Computed values

Q: What does r2SCANh give for B1 Nd1 O6 W1 (space group P2₁)?
A: The unit-cell volume (18 atoms) is 221.2 Å³.

Q: What does PBEsol give for Ge1 Ni1 (space group P2₁3)?
A: The cell volume V (Z = 4) is 101.2 Å³.

Q: What does r2SCAN+rVV10 give for Be1 Li1 Sb1 (space group F4̄3m)?
A: The unit-cell volume (12 atoms) is 201.7 Å³.

Q: What does LDA give for Sc2NbB6 (space group P6/mmm)?
A: The cell volume (9 atoms) is 82.67 Å³ and the volume per atom is 9.186 Å³.

Q: What does r2SCAN give for Ni12AlO26 (space group R-3)?
A: The conventional cell volume (hexagonal axes) is 1182 Å³ and the number of atoms in the cell is 117.

Q: What does PBEsol give for MgTi₂O₄ spinel (space group Fd3̄m) (remark: doubtful)?
A: The unit-cell volume is 601.5 Å³ and the number of formula units Z is 8.

Q: What does PBEsol give for Al4 Sc1 Ti1 (space group F4̄3m)?
A: The conventional cell volume is 401.2 Å³ and the number of formula units Z is 4.

Q: What does r2SCAN+rVV10 give for K2 Mn1 S8 Zr3 (space group R3m)?
A: The unit cell volume (hexagonal axes) is 1119 Å³ and the number of formula units Z is 3.